{"formula": "Bi1 Lu1 O4", "sg": "P2/c", "xc": "GW (G₀W₀@r2SCAN)", "calculated band gap [eV]": 2.05}
{"formula": "K4CaCl6", "sg": "R-3c", "xc": "hybrid DFT (HSE06)", "calculated band gap [eV]": 6.59}
{"formula": "calcium titanate-type MgAl2O4", "xc": "hybrid DFT (HSE06)", "calculated band gap [eV]": 7.13}
{"formula": "KLi2SnF8", "sg": "P-1", "xc": "DFT (r2SCAN)", "calculated band gap [eV]": 2.39}
{"formula": "SbSe2", "sg": "C2/m", "xc": "hybrid DFT (HSE06)", "calculated band gap [eV]": 1.21}
{"formula": "ellisite (Tl3AsS3)", "case": "in the unit cell of Tl3SbS3", "xc": "hybrid DFT (HSE06)", "calculated band gap [eV]": 1.93}
{"formula": "Li2In2SiS6", "sg": "Cc", "xc": "hybrid DFT (HSE06)", "calculated band gap [eV]": 3.26, "experiment": "band gap = 3.61 eV"}
{"formula": "C1 Mg1 N2", "sg": "R-3m", "xc": "MGGAC", "calculated band gap [eV]": 4.83}